DFT results

Task: estimate the DFT-r2SCAN result for IrGeP (space group P213, no. 198).
Answer: magnetic moment 0.00 μB/formula unit

Task: estimate the DFT-r2SCAN result for Ni2Ga3Bi (space group R-3m, no. 166).
Answer: magnetic moment 0.00 μB/formula unit

Q: What does r²SCAN+D4 give for (N2S3)(AsF6)2 (space group P1)?
A: The net moment is 0.00 μB per formula unit.

Q: What does DFT-HSE06 give for CaFePdGe2 (space group I-4m2, no. 119) (remark: not the ground state)?
A: The net magnetic moment is 3.22 μB per formula unit.

Task: estimate the DFT-r2SCAN result for Mn2IrAl (space group Pmn21).
Answer: net moment per formula unit 0.27 μB

Task: estimate the DFT-r2SCAN result for Th2Zn4Sb3N2 (space group I4/mmm, no. 139).
Answer: magnetic moment 0.00 μB per formula unit

Q: What does r²SCAN+rVV10 give for PtBr2F2 (space group Cmmm, no. 65)?
A: The total magnetic moment is 0.00 μB per formula unit.

Task: estimate the DFT-r2SCAN result for VNiRh2 (space group P4/mmm, no. 123).
Answer: net moment per formula unit 0.7 μB

Q: What does rev-vdW-DF2 give for TeS2 (space group P-3m1, no. 164)?
A: The total magnetic moment is 0.00 μB/formula unit.

Q: What does DFT-r2SCAN give for Hf10Ge4Si8SbTe (space group Pmm2, no. 25)?
A: The total spin moment is 0.00 μB/formula unit.

Task: estimate the HSE06+D3(BJ) result for Zr2VS4Se2 (space group P3m1) (remark: another spin order may be lower).
Answer: total magnetic moment 1.00 μB/formula unit

Q: What does DFT-r2SCAN give for ScCuIn (space group P63/mmc, no. 194)?
A: The magnetic moment is 0.00 μB per formula unit.

Task: estimate the DFT-r2SCAN result for Ca2Rh3Si (space group R-3m, no. 166).
Answer: net moment per formula unit 0.00 μB

Task: estimate the DFT-PBE result for CoRu (space group P3m1, no. 156) (remark: another spin order may be lower).
Answer: magnetic moment 1.37 μB per formula unit

Q: What does DFT-PBE give for MnPtCoNi5 (space group Pmmm) (remark: another spin order may be lower)?
A: The magnetic moment per formula unit is 8.19 μB.

Q: What does PBE+U give for La2Ag2V3O10 (space group I4/mmm) (remark: another spin order may be lower)?
A: The magnetic moment per formula unit is 2.99 μB.

Q: What does r²SCAN+rVV10 give for Li5BiI2 (space group P63/mmc)?
A: The total spin moment is 0.00 μB per formula unit.

Q: What does DFT-r2SCAN give for Ca2BeN2 (space group I4/mmm, no. 139)?
A: The magnetic moment per formula unit is 0.00 μB.

Q: What does MS-B86bl give for Sr2NiO2F2 (space group I4/mmm, no. 139) (remark: another spin order may be lower)?
A: The magnetic moment is 0.99 μB per formula unit.

Task: estimate the r²SCAN+rVV10 result for K2ThF6 (space group P-62m).
Answer: net moment 0.00 μB per formula unit

Q: What does DFT-r2SCAN give for LiRh2Si2 (space group P4/mbm, no. 127)?
A: The total spin moment per formula unit is 0.00 μB.

Q: What does r²SCAN+U give for LaCu3Fe4O12 (space group Im-3)?
A: The net moment is 0.00 μB per formula unit.

Q: What does DFT-r2SCAN give for Ti2PtCu (space group P4/mmm, no. 123)?
A: The magnetic moment is 0.00 μB/formula unit.

Task: estimate the DFT-r2SCAN result for CsMn4O8 (space group Cm).
Answer: net magnetic moment 1.00 μB per formula unit